Q: What does r2SCAN give for CsRbH2S2 in Pm?
A: The cell volume per atom is 29.1 Å³ per atom.